{"compound": "R3m BaTiO3(11-20) on I4mm BaSrTi2O6(100) [perovskite (110)]", "method": "r2SCAN+rVV10", "work per unit area to separate the interface into two free surfaces [J/m²]": 2.89, "shortest interfacial contact distance [Å]": 1.93}
{"compound": "GaAlS2Se", "space_group": "Cm", "system": "+2.4% uniaxial strain along [010], other dimensions held", "method": "LDA", "strain energy [meV per atom]": 3.699, "uniaxial stress (tension positive) [GPa]": 2.437}
{"compound": "Ti2WMoCo8 intermetallic", "space_group": "P3m1, trigonal", "system": "at 6 GPa", "method": "GGA-PBEsol", "(V − V_0)/V_0 [%]": -2.292}
{"compound": "Y3TaS7", "space_group": "Cmcm", "method": "MACE-MPA-0 (machine-learned potential)", "volume per atom [Å^3/atom]": 23.1}